* Zn4SSe3 (P3m1), at 3 GPa: HSE theoretical band gap 2.63 eV
* Pt2HfS2Se4 (P-3m1), with the lattice vectors of TiPt2S2Se4: HSE06+D3(BJ) theoretical band gap 0.21 eV
* HfTa5Mo6 intermetallic (Immm), (001) slab, 13.6 Å thin film: HSEsol theoretical band gap 0.00 eV
* EuHfAs2O8 (C2): HSE theoretical band gap 2.14 eV
* GeSbTe3 (C2/m): HSE06+D3 theoretical band gap 0.31 eV
* HgCr2S4 (Fd-3m), on the r2SCAN structure: CAM-B3LYP theoretical band gap 3.58 eV; vs expt.: optical gap 1.4 eV (spinel, 298 K)
* platinum lead germanide Pt10PbGe (Pmmm), with the lattice vectors of Pt10SnPb: HISS theoretical band gap 0.00 eV
* sodium aurate (NaAuO2) (Cmcm): SCAN+rVV10 theoretical band gap 1.68 eV
* rubidium terbium holmium oxide Rb3TbHo2O6 (C2/m): HSE (remark: 4f levels left out) theoretical band gap 5.08 eV
* CaSr3Cl4F4 (P4mm): HSE theoretical band gap 7.15 eV
* Rb3LaNp2O9 (P-3m1): r2SCAN+U theoretical band gap 2.59 eV
* PdSBr (C2/m), (001)-plane biaxial strain: +3%: HSE theoretical band gap 1.40 eV
* magnesium bismuth telluride MgBi2Te4 (R-3m), isolated sheet, 1 layer thick: HISS theoretical band gap 1.81 eV
* Mg2InSbN4 (Pmn21): DD-r2SCANH with spin-orbit coupling theoretical band gap 2.71 eV
* As12SeS8 (Cm): an optimally tuned hybrid with spin-orbit coupling theoretical band gap 3.01 eV
* YLF (yttrium lithium fluoride), (001) slab, 8.0 Å thin film: vdW-DF-cx theoretical band gap 7.20 eV; vs expt.: bulk LiYF4 (I41/a): optical gap 10.5 eV (host band transition energy)
* rubidium cerium protactinium selenide Rb2CePaSe4 (P2/m): HSE theoretical band gap 0.00 eV
* KSbSiS4 (P21/c): r2SCAN+rVV10 theoretical band gap 2.33 eV
* Cs2KSn2F7 (C2/m): HSE theoretical band gap 4.27 eV
* Ba4YZn5 intermetallic (P4/mmm): r²SCAN theoretical band gap 0.00 eV
* CuAlTe2 (I-42d): HSE06 with spin-orbit coupling theoretical band gap 2.04 eV; vs expt.: band gap 2.06 eV
* cesium americium chloride CsAmCl6 (R-3m): HSE theoretical band gap 1.34 eV
* cobalt manganese sulfide Co5MnS8 (F-43m): HSE theoretical band gap 1.55 eV
* yttrium copper tin selenide YCuSnSe3 (P21/m): HSE theoretical band gap 1.68 eV